formula & symmetry & functional & result \\
\hline
hexagonal Ni7Sn & P-6m2 & r2SCAN meta-GGA & shortest Ni–Ni distance 2.41 Å; minimum nickel–tin bond distance d_min 2.55 Å \\
monoclinic Fe3Pt4Cu2 & C2/m & r2SCAN meta-GGA & B0 206 GPa \\
AgNiF6 & R-3 & r²SCAN+U & depth of the opposite-spin VBM below the overall VBM 0.24 eV; opposite-spin CBM relative to the overall CBM 0.00 eV \\
Ti2AlN & R3m & r2SCAN meta-GGA & mean imaginary dielectric constant ε₂ due to interband transitions at wavelengths of 800 to 2500 nm 23 \\